First-principles data

crystal, space group, case, functional, remark, result
orthorhombic LaYO3, Pnma, "interstitial H, in the growth that favours it most", r²SCAN with HSE06 band edges, further charges may be stable, defect formation energy at the valence band maximum (q = +1) -1.97 eV; defect formation energy at the valence band maximum (q = -1) 5.39 eV
KH (potassium hydride), #225, "Cd_K, in equilibrium with the phases into which the crystal would decompose", r²SCAN with HSE06 band edges, further charges may be stable, defect formation energy at the valence band maximum (q = +1) -0.86 eV; defect formation energy at the valence band maximum (q = 0) 2.17 eV; defect formation energy at the valence band maximum (q = -1) 5.08 eV
GaAl7N8, Cm, "interstitial Al, in the growth that favours it most", r²SCAN with HSE06 band edges, -, defect formation energy at the valence band maximum (q = +3) -0.38 eV; defect formation energy at the valence band maximum (q = +2) 2.79 eV; defect formation energy at the valence band maximum (q = +1) 5.55 eV; defect formation energy at the valence band maximum (q = 0) 10.12 eV; defect formation energy at the valence band maximum (q = -1) 15.99 eV; defect formation energy at the valence band maximum (q = -2) 21.05 eV
kesterite Ag2ZnSnTe4, -, "V_Zn, in the growth that favours it most", r²SCAN+rVV10 with HSE06 band edges, -, defect formation energy at the valence band maximum (q = 0) 1.24 eV; defect formation energy at the valence band maximum (q = -1) 1.28 eV; defect formation energy at the valence band maximum (q = -2) 1.45 eV
barium tetragermanate-type BaSi4O9, #150, "N_O, site 6g at 0.11 0.79 0.33, in the growth that favours it most", r²SCAN with HSE06 band edges, further charges may be stable, defect formation energy at the valence band maximum (q = +2) 0.11 eV; defect formation energy at the valence band maximum (q = +1) 1.27 eV; defect formation energy at the valence band maximum (q = 0) 2.39 eV; defect formation energy at the valence band maximum (q = -1) 4.93 eV
ordered Mg0.5Zn0.5Se0.5S0.5, #160, "F_Se, in the growth that favours it most", r²SCAN with HSE06 band edges, -, defect formation energy at the valence band maximum (q = +1) 0.28 eV; defect formation energy at the valence band maximum (q = -1) 4.92 eV
CaSn(BO3)2, #148, "V_B, in the growth that favours it most", r²SCAN with HSE06 band edges, further charges may be stable, defect formation energy at the valence band maximum (q = -3) 14.85 eV
Rb2Pt3S4, #69, "Rb_Pt, site 8e at 0.25 0.25 0, in the growth that favours it most", r²SCAN+rVV10 with HSE06 band edges, further charges may be stable, defect formation energy at the valence band maximum (q = 0) 2.57 eV; defect formation energy at the valence band maximum (q = -1) 3.21 eV